DFT results

formula  symmetry  case  theory  remark  result  expt.
AlZn₂  I4/mmm  -  DFT-r2SCAN  -  11 component of the elastic stiffness tensor in Voigt notation 125 GPa; 12 component of the elastic stiffness tensor in Voigt notation 100 GPa; 13 component of the elastic stiffness tensor in Voigt notation 47.9 GPa; 33 component of the elastic stiffness tensor in Voigt notation 158 GPa; 44 component of the elastic stiffness tensor in Voigt notation 9.9 GPa; 66 component of the elastic stiffness tensor in Voigt notation 59.1 GPa  -
Zr₆N₆TeS₂  P3̄1m  -  DFT-HSE06  -  calculated E_g 1.09 eV  -
Mg₂Sr₃  P4/mmm  -  DFT-r2SCAN  -  11 component of the elastic stiffness tensor in Voigt notation 26.4 GPa; 12 component of the elastic stiffness tensor in Voigt notation 13.6 GPa; 13 component of the elastic stiffness tensor in Voigt notation 13.3 GPa; 33 component of the elastic stiffness tensor in Voigt notation 25.5 GPa; 44 component of the elastic stiffness tensor in Voigt notation 15.5 GPa; 66 component of the elastic stiffness tensor in Voigt notation 16.5 GPa  -
Eu₂Sr₂P₂O  I4/mmm  -  r2SCAN+rVV10  -  interband ε_2 at 3 eV 7.3; interband ε_2 at 5 eV 6.1  -
VSnMnF₆(101̄0) surface  P3̄1c  Mn (out of MnV) termination above half a plane of F, half a plane of F, V (out of MnV) and Sn₂F₄  r2SCAN+U  -  Mn surface-atom displacement along the outward normal, referenced to the slab center -0.46 Å  -
Y₂Mo₃O₁₂ (yttrium molybdate)  P4̄2₁m  -  DFT-r2SCAN  -  mean Bader effective charge Q_B of Y 2.35 e; mean Bader effective charge Q_B of Mo 2.76 e; mean Bader effective charge Q_B of O -1.08 e  -
Ca₂Si₅N₈  Cc  -  DFT-r2SCAN  -  orientation-averaged linear expansion coefficient α(300 K) 2.5 10⁻⁶/K; mean coefficient of linear thermal expansion from 300 to 1000 K 4.0 10⁻⁶/K; coefficient of thermal expansion at 300 K in the full quasiharmonic approximation 2.6 10⁻⁶/K; average Gruneisen parameter at 300 K 0.63; (∂P/∂T)_V at 300 K 1.3 MPa/K; relative volume increase due to zero-point motion 0.71 % of volume  -
Ca4IrGa  C2/c  -  DFT-r2SCAN  -  plasma frequency 2.13 eV; rms electron group velocity at E_F 3.71 ×10⁵ m/s; ρλ 43.2 ×10⁻¹⁶ Ω m²; plasma frequency along the direction where it is lowest 1.95 eV; maximum plasma energy ħω_p 2.41 eV; resistivity–mean free path product along the best axis 35.0 ×10⁻¹⁶ Ω m²  -
Pb2VO2(SeO3)2Cl  P21  -  r2SCANh  -  calculated minimum vertical gap between the valence and conduction bands 2.48 eV  -
Zn₈CuPd₂  P1̄  -  DFT-r2SCAN  -  principal EFG component V_zz at the Cu site -2.63 ×10²¹ V/m²; copper electric field gradient (EFG) asymmetry parameter 0.49; size of the Cu NMR quadrupolar coupling C_Q 14.0 MHz; highest Cu NQR frequency 7.27 MHz  -
glassy TiO₂-Nb₂O₅-Ta₂O₅ (23.2 mol% Nb₂O₅ and 9.3 mol% Ta₂O₅, balance TiO₂)  -  -  r2SCAN+rVV10  a learned potential made the glass  dens. 4.76 g/cm³  -
Ir₃RuCa₂Ge₄  P4̄m2  -  DFT-r2SCAN  -  L* 79; CIELAB a* -1; CIELAB b* 4; chroma in the CIE L*a*b* colour space 4  -
VNaOF₄  P2₁/c  -  r2SCAN shifted to the HSE06 gap  -  principal index of refraction at λ = 589 nm with vibration direction 19° from c 1.60; real part of the refractive index at 589 nm with the electric field 30° off the a axis 1.68; real part of the refractive index for E ∥ b at 589 nm 1.70  -
Mg₂Ge₂As₃P  C2  -  DFT-r2SCAN  -  shear modulus G 30.7 GPa; modulus of elasticity in tension 79.2 GPa; Poisson coefficient 0.29; mass per unit volume 3.89 g/cm³; modulus of hydrostatic compression 62.1 GPa; universal anisotropy factor A_U 0.86  -
C₁₂H₁₆CaK₂N₁₂O₁₆  C2/m  La on the Ca site, at the chemical potentials of the host's decomposition phases  r2SCAN+rVV10 with HSE06 band edges  further charges may be stable  formation energy E_f of the defect with charge +1 for a Fermi level at the top of the valence band -2.31 eV; formation energy E_f of the defect with charge 0 for a Fermi level at the top of the valence band 2.31 eV  -
Cd₄Se₃S  Pmn2₁  -  strained cells' levels (r2SCAN, without spin-orbit coupling)  -  deformation potential constant for holes 1.7 eV  -
Pb4Zr3TiO12  Cm  O vacancy, site 2a at 0.2 0 0.1  DD-RSH-CAM  further charges may be stable; The perfect crystal gains by a distortion that a defect or a carrier set off in another calculation, so it is probably unstable at 0 K, and these numbers are for the undistorted form  transition level ε(0/+2) measured from the VBM 3.23 eV; transition level ε(0/+2) measured down from the CBM 1.25 eV  -
V₄La₁₁O₂₆  P1̄  -  r2SCAN+U  -  D(E_F) 0.22 per eV per atom  -
Cd₄TeSeS₂  I4̄2m  -  HSE06 with spin–orbit coupling  -  ratio of electrical conductivity to relaxation time at 900 K without doping 0.00055 ×10¹⁸ per Ω m s  -
Sn₃Au₂Ag₄  C2/m  -  DFT-r2SCAN  -  Au–Sn nearest-neighbor distance 2.80 Å; Ag–Sn nearest-neighbor distance 2.84 Å; Ag–Au nearest-neighbor distance 2.86 Å  -
Ti4SnSiN2  P-6m2  -  r2SCAN+SOC  -  DOS near E_F (about ±0.2 eV) 0.543 states/eV per atom  -
Sn2(PO4)Cl  Ama2  -  DFT-r2SCAN  has imaginary modes  largest imaginary phonon frequency -62 cm⁻¹; largest phonon frequency in the Brillouin zone 1117 cm⁻¹; maximum ω_LO(Γ) 1117 cm⁻¹  -
Ta2Ni on AlGaN2(10-10)  -  -  DFT-r2SCAN  -  interface energy E_int 0.66 J m⁻²  -
chalcopyrite zinc tin phosphide  I4̄2d  -  HSE06+D3  -  total (electronic + ionic) dielectric constant 11.5  static permittivity = 10 (chalcopyrite, 300 K)
KScS2  P63/mmc  -  DFT-HSE06  -  calculated E_g 2.82 eV  -
BiNdRb₂S₄  P2/m  -  r2SCAN+rVV10  -  valence-band separation E_v1 − E_v2 0.51 eV  -
SnCr₃N  P4̄m2  -  DFT-r2SCAN  metallic, and in good metals electrons carry most of the heat  bulk/shear modulus ratio 2.55; longitudinal sound velocity 5.05 km s⁻¹; speed of sound (transverse waves) 2.56 km s⁻¹; Debye sound velocity v_D 2.87 km s⁻¹; characteristic Debye temperature Θ 356 K; minimum lattice contribution to the thermal conductivity 0.98 W m-1 K-1  -
Zn₃Ir  I4/mmm  -  DFT-r2SCAN  -  Ir–Zn nearest-neighbor distance 2.65 Å; nearest-neighbour Zn–Zn distance 2.66 Å  -
Al₃P₂As  C222  at p = 1.5 GPa  r2SCAN0  -  calculated smallest valence-to-conduction band gap at the same k-point 2.986 eV  -
VTlK₂Cl₆  P1̄  -  r2SCAN+U+rVV10  -  conduction-band effective mass at 4° from the a axis 4.2 m_0; m_e* at 17° from the (010) plane normal 8.1 m_0  -
In₅BP₃Sb₃  P3m1  -  DFT-PBEsol  -  volume 27.1 Å3/atom  -
FeCaO₂I  C2/m  -  r2SCAN+U  -  effective mass of electrons along the crystallographic a axis 16 m_0; m_e* along b 20 m_0  -